Calculated properties

Task: estimate the r2SCAN+U result for Mn11Fe(PO4)12 (Pm).
Answer: effective mass of electrons along the crystallographic b axis 0.80 m0 and m$_e$*[001] 3.2 m0

Q: What does r²SCAN give for CuAg2Au (P4/nmm)?
A: The Re(ε) at 633 nm is -13 and the ε″(633 nm) is 2.9.

Q: What does HISS give for ordered MgSe0.125S0.125Te0.75 (Pm, No. 6) (+2% axial strain in the [010] direction)?
A: The minimum optical phonon frequency ω$_{min}$ at the Γ point (imaginary modes negative) is 46.00 cm^-1.

Q: What does r²SCAN give for orthorhombic NiCoPdS$_4$ (Imma, #74)?
A: The unscreened Drude ħω_p is 3.16 eV, the lowest volume plasmon energy E$_p$ is 5.13 eV, the total solar absorptance of an opaque surface is 48 %, the luminous transmittance T$_{lum}$ for a 10 nm thin film is 27 %, the spectral width of the indefinite-permittivity range is 0.00 eV and the mean interband ε″ (800–2500 nm) is 26.

Task: estimate the r²SCAN result for Ba2BN2Cl (I4132).
Answer: largest phonon frequency in the Brillouin zone 1745 cm^-1 and maximum longitudinal phonon frequency at the Gamma point 1745 cm^-1

Q: What does rVV10 give for an isolated sheet of monoclinic Bi$_2$In$_2$Sb$_2$Te$_9$ (Cm, #8) (2 layers)?
A: The energy of cleavage is 0.44 J m⁻².

Task: estimate the r²SCAN result for rhombohedral Au$_2$SiBi (R$\bar{3}$m, #166).
Answer: electric field gradient V$_{zz}$ at Si 2.58 ×10²¹ V/m², Si quadrupolar asymmetry parameter η$_Q$ 0.00, electric field gradient V$_{zz}$ at Bi 3.02 ×10²¹ V/m², Bi quadrupolar asymmetry parameter η$_Q$ 0.00, Bi quadrupolar coupling constant C$_Q$ (absolute value) 30.8 MHz and highest zero-field quadrupole resonance frequency of the Bi nuclei 5.14 MHz

Task: estimate the PET-OMat-S (machine-learned potential) result for tetragonal Li$_2$BeZnSb$_2$ (P$\bar{4}$m2, #115).
Answer: C44 24.73 GPa, Poisson's ratio ν$_H$ in the Hill approximation 0.289, longitudinal wave velocity of the polycrystalline aggregate 4.186 km/s, transverse wave speed c$_T$ in a polycrystalline solid 2.280 km/s and θ$_D$ from the mean sound velocity 278.3 K